First-principles data

NiAuF6 (R-3)
functional: r²SCAN+U
elastic constant C15: -4.1 GPa

InZn3Zr2 (Fmmm, no. 69)
functional: r2SCAN meta-GGA
elastic constant C11: 166 GPa
elastic constant C12: 68.4 GPa
elastic constant C13: 70.8 GPa
elastic constant C22: 213 GPa
elastic constant C23: 57.8 GPa
elastic constant C33: 206 GPa

RhMgY2O6 (P2_1/c, no. 14)
functional: r2SCAN meta-GGA
elastic constant C46: -5.1 GPa

L10 PtCr
functional: r2SCAN meta-GGA
elastic constant C11: 385 GPa
elastic constant C12: 52.7 GPa
elastic constant C13: 140 GPa
elastic constant C33: 340 GPa
elastic constant C44: 161 GPa
elastic constant C66: 91.1 GPa

ZnIrMg2 (Cmcm, no. 63)
functional: r2SCAN meta-GGA
elastic constant C44: 52.6 GPa
elastic constant C55: 31.0 GPa
elastic constant C66: 41.8 GPa

Ag2CdGeS4 (Pna21)
functional: r2SCAN meta-GGA
elastic constant C44: 14.4 GPa
elastic constant C55: 12.9 GPa
elastic constant C66: 14.1 GPa

Bi2Sn3Ba2 (C2/m, no. 12)
functional: r²SCAN+rVV10
elastic constant C11: 58.5 GPa
elastic constant C12: 26.1 GPa
elastic constant C13: 17.3 GPa
elastic constant C22: 43.7 GPa
elastic constant C23: 32.7 GPa
elastic constant C33: 64.6 GPa

HgRb6Se4 (P6_3mc, no. 186)
functional: r²SCAN+rVV10 and r²SCAN
elastic constant C11: 36.2 GPa
elastic constant C12: 16.7 GPa
elastic constant C13: 15.0 GPa
elastic constant C33: 20.0 GPa
elastic constant C44: 9.4 GPa

TmRhGe (Pnma)
functional: r2SCAN meta-GGA
elastic constant C11: 213 GPa
elastic constant C12: 74.0 GPa
elastic constant C13: 94.4 GPa
elastic constant C22: 225 GPa
elastic constant C23: 126 GPa
elastic constant C33: 202 GPa

Rh2Ca2Si (C2/c, no. 15)
functional: r2SCAN meta-GGA
elastic constant C11: 115 GPa
elastic constant C12: 62.6 GPa
elastic constant C13: 64.4 GPa
elastic constant C22: 104 GPa
elastic constant C23: 58.8 GPa
elastic constant C33: 136 GPa

4H-ZnSe
functional: r2SCAN meta-GGA
elastic constant C11: 108 GPa
elastic constant C12: 49.3 GPa
elastic constant C13: 37.2 GPa
elastic constant C33: 124 GPa
elastic constant C44: 25.4 GPa

Pd2ZrGa (P63/mmc)
functional: r2SCAN meta-GGA
elastic constant C11: 241 GPa
elastic constant C12: 138 GPa
elastic constant C13: 107 GPa
elastic constant C33: 257 GPa
elastic constant C44: 40.3 GPa

Na4TiO4 (P-1)
functional: r2SCAN meta-GGA
elastic constant C44: 25.0 GPa
elastic constant C55: 28.5 GPa
elastic constant C66: 31.5 GPa
elastic constant C14: 1.8 GPa
elastic constant C15: 7.8 GPa
elastic constant C16: -2.3 GPa

Mn2AsPO7 (Cm, no. 8)
functional: r²SCAN+U
elastic constant C11: 162 GPa
elastic constant C12: 67.0 GPa
elastic constant C13: 85.5 GPa
elastic constant C22: 166 GPa
elastic constant C23: 107 GPa
elastic constant C33: 175 GPa

Pt2La (Cmcm, no. 63)
functional: r2SCAN meta-GGA
elastic constant C44: 17.4 GPa
elastic constant C55: 67.6 GPa
elastic constant C66: 31.2 GPa

ZnAuScY (F-43m, no. 216)
functional: r2SCAN meta-GGA
elastic constant C11: 124 GPa
elastic constant C12: 70.5 GPa
elastic constant C44: 37.4 GPa

Ir2InO6 (P2_1/m, no. 11)
functional: r2SCAN meta-GGA
elastic constant C46: 2.0 GPa

LaBiO4 (P21/c)
functional: r2SCAN meta-GGA
elastic constant C46: 2.1 GPa

Y3Pd2Ga3Ge (P-62m)
functional: r2SCAN meta-GGA
elastic constant C11: 162 GPa
elastic constant C12: 65.9 GPa
elastic constant C13: 60.9 GPa
elastic constant C33: 138 GPa
elastic constant C44: 45.3 GPa

C14H16CdN2O6 (P2_1/c, no. 14)
functional: r²SCAN+rVV10
elastic constant C11: 40.3 GPa
elastic constant C12: 14.6 GPa
elastic constant C13: 22.6 GPa
elastic constant C22: 20.0 GPa
elastic constant C23: 15.6 GPa
elastic constant C33: 30.4 GPa

Ca3Ni2Sn4 (C2/m)
functional: r2SCAN meta-GGA
elastic constant C46: -1.6 GPa

In5PdSc6 (Cmmm, no. 65)
functional: r2SCAN meta-GGA
elastic constant C44: 52.8 GPa
elastic constant C55: 55.2 GPa
elastic constant C66: 30.0 GPa

Ba2ZnIn4Ge3 (P-4m2)
functional: r2SCAN meta-GGA
elastic constant C11: 62.0 GPa
elastic constant C12: 51.2 GPa
elastic constant C13: 29.0 GPa
elastic constant C33: 74.4 GPa
elastic constant C44: 23.4 GPa
elastic constant C66: 20.8 GPa

PtPdFe4 (F-43m, no. 216)
functional: r2SCAN meta-GGA
elastic constant C11: 270 GPa
elastic constant C12: 150 GPa
elastic constant C44: 117 GPa

Ba4SrS5 (Immm)
functional: r²SCAN+rVV10
elastic constant C11: 82.5 GPa
elastic constant C12: 17.1 GPa
elastic constant C13: 43.1 GPa
elastic constant C22: 108 GPa
elastic constant C23: 17.4 GPa
elastic constant C33: 83.6 GPa

Ni4Hf3Si4 (Immm, no. 71)
functional: r2SCAN meta-GGA
elastic constant C44: 117 GPa
elastic constant C55: 115 GPa
elastic constant C66: 143 GPa

MnCuLa2O6 (C2/m, no. 12)
functional: r²SCAN+U
elastic constant C44: 35.2 GPa
elastic constant C55: 76.9 GPa
elastic constant C66: 21.2 GPa
elastic constant C15: -37.9 GPa
elastic constant C25: -11.4 GPa
elastic constant C35: -23.5 GPa

Ag7NbS6 (Pc)
functional: r2SCAN meta-GGA
elastic constant C44: 10.0 GPa
elastic constant C55: 13.4 GPa
elastic constant C66: 11.2 GPa
elastic constant C15: -1.8 GPa
elastic constant C25: -0.3 GPa
elastic constant C35: -4.3 GPa

monoclinic WZnO4
functional: r2SCAN meta-GGA
elastic constant C44: 66.9 GPa
elastic constant C55: 73.1 GPa
elastic constant C66: 26.0 GPa
elastic constant C15: 13.2 GPa
elastic constant C25: 12.2 GPa
elastic constant C35: 8.3 GPa

OsLa3O7 (Cmcm, no. 63)
functional: r2SCAN meta-GGA
elastic constant C44: 53.0 GPa
elastic constant C55: 77.0 GPa
elastic constant C66: 68.5 GPa

Cu4PtNi4 (I4/mmm, no. 139)
functional: r2SCAN meta-GGA
elastic constant C11: 310 GPa
elastic constant C12: 98.6 GPa
elastic constant C13: 160 GPa
elastic constant C33: 237 GPa
elastic constant C44: 111 GPa
elastic constant C66: 38.8 GPa

C2H2KN5O2 (P2_1/c, no. 14)
functional: r²SCAN+rVV10
elastic constant C44: 13.1 GPa
elastic constant C55: 10.5 GPa
elastic constant C66: 8.7 GPa
elastic constant C15: 1.7 GPa
elastic constant C25: -2.2 GPa
elastic constant C35: 0.3 GPa